Simulation summary

r²SCAN+U+rVV10 predicts that Co₂NpBr₈ (C2/m) has a computed E_g (direct) of 1.00 eV and a computed band gap including spin-orbit coupling of 0.97 eV.
AM05 gives Zn4S2SeTe (P-4m2) an average volume per atom of 22.7 Å^3/atom.
PBEsol predicts that NaAg₂ScCl₆ (R3) (remark: doubtful) has an effective mass of electrons of 2.55 m₀.
PET-OMAD-S (machine-learned potential) gives Ta₅Rh (P4/mmm) a G_Hill of 50.16 GPa, a Hill Young's modulus E_H of 138.8 GPa, an elastic constant C11 of 245.7 GPa, an elastic constant C12 of 195.4 GPa, an elastic constant C13 of 162.0 GPa and an elastic constant C33 of 261.4 GPa.
PBEsol predicts that the (112̄0) face of CdCN₂ (cadmium cyanamide) (R3̄m) (12.3 Å slab) has a computed VBM–CBM gap of 2.18 eV.
r2SCAN predicts that Cd2OSe (Cmc21) has an average vibrational frequency of the cadmium atoms of 104 1/cm, an average vibrational frequency of the oxygen atoms of 373 1/cm and an average vibrational frequency of the selenium atoms of 128 1/cm.
r²SCAN+rVV10 with HSE06 band edges gives the AlInP₂(100) [zincblende (110)]/Ba₂ZrO₄(001) interface a hole barrier from AlInP₂ into Ba₂ZrO₄ of 1.36 eV and an electron barrier from Ba₂ZrO₄ into AlInP₂ of -1.06 eV.
r2SCAN predicts that Tl2Cu2SeS3 (C2) has an average QTAIM charge of Tl of 0.83 e, an average QTAIM charge of Cu of 0.54 e, an average QTAIM charge of Se of -0.55 e and an average QTAIM charge of S of -0.72 e.
r²SCAN+rVV10 predicts that a Mg₂Si(110)/SrAl₄O₇(001) junction has an ideal work of separation (W_sep) of 1.56 J/m^2, a minimum interfacial distance of 2.00 Å and a dipole potential step across the interface of 0.987 eV.
r2SCAN predicts that BaCuTeO₆ (P3̄1m) has an E_f of -1.19 eV atom⁻¹.
r²SCAN+rVV10 gives a SnO₂(100)/t-ZrO₂(001) junction an ideal work of separation (W_sep) of 1.94 J/m^2, a minimum interfacial distance of 2.00 Å and a dipole potential step across the interface of 0.67 eV.
r2SCAN predicts that CaScB₃O₇ (Cmm2) (temperature: 300) has a phonon thermal conductivity κ_ph in the direction where it is highest, from the Boltzmann equation with r2SCAN at room temperature of 12.61 W/(m·K), an average lattice thermal conductivity κ_L at room temperature without isotope scattering (Boltzmann transport equation, r2SCAN) of 11.35 W/(m·K), a four-phonon scattering fraction for heat-carrying modes at room temperature from the Boltzmann transport equation with r2SCAN of 5.7 %, a phonon mean-free-path at a normalised accumulated thermal conductivity of 0.5 at room temperature (Peierls–Boltzmann equation, r²SCAN) of 59.8 nm, an aa component of the lattice thermal conductivity tensor at room temperature (BTE with r2SCAN force constants) of 10.31 W/(m·K) and a component of the lattice thermal conductivity tensor along b at room temperature (DFT-r2SCAN, BTE) of 10.84 W/(m·K).
r2SCAN predicts that Ca₄ZnGa₃ (Pmm2) has a reflectance (λ = 450 nm) of 55 %, a reflectance (λ = 550 nm) of 54 %, a reflectance (λ = 633 nm) of 64 % and a reflectance (λ = 650 nm) of 64 %.
DD-r²SCANH with spin-orbit coupling gives GaSiTe (R3̄m) an E_g^dir − E_g (DD-r2SCANH) of 0.46 eV.
r2SCAN gives Y₃CuSiSe₇ (P6₃) (evaluated at temperature T = 600 K) a frequency below which phonons contribute 50% of κ_L in 100 nm grains of 38 1/cm and a frequency below which phonons contribute 90% of κ_L in 100 nm grains of 123 1/cm.
r2SCAN gives 2H-NbTe2 (P63/mmc) a bandwidth of hyperbolic dispersion of 0.00 eV, a chroma of 5, a CIE L* of 69, an a* value of -5, a color coordinate b* of 0.0 and a plasma energy (minimum over polarisation directions) of 1.63 eV.